DFT results

According to r2SCAN meta-GGA, a (80-1) slab of monoclinic LaMg3Zn2 (C2/m, monoclinic) (LaMgZn-terminated, with Mg4Zn2 beneath) has an E_vac − EF of 3.49 eV.
At the DFT (PBEsol) level, the (001) surface of MoTc2B2 (C2/m) shows an E_vac − EF of 4.77 eV.
At the r2SCAN meta-GGA level, a (211) slab of tetragonal ScIn (P4/mmm, tetragonal) shows an E_vac − EF of 3.73 eV.
At the r2SCAN meta-GGA level, a (110) slab of cubic ScNi (Pm-3m, cubic) (ScNi-terminated, with ScNi beneath) shows an E_vac − EF of 3.58 eV.
At the r2SCAN meta-GGA level, a (101) slab of tetragonal SrPdAgGe2 (I-4m2, tetragonal) (terminated by half a layer of Sr, with Pd beneath) shows an E_vac − EF of 2.71 eV.
According to r2SCAN meta-GGA, the (100) surface of TiMo5Si2 (P-4m2) (ending in TiMoSi over Mo) has an E_vac − EF of 4.15 eV.
According to r2SCAN meta-GGA, a (101) slab of tetragonal Zr2PdSb3 (P-4m2, tetragonal) (terminated by half a layer of Sb, with Sb and Pd beneath) has an E_vac − EF of 4.57 eV.
At the r²SCAN+rVV10 level, a (100) slab of Th3P4-type La3Se4 (terminated by half a layer of Se, with 2 La beneath) shows an E_vac − EF of 2.53 eV.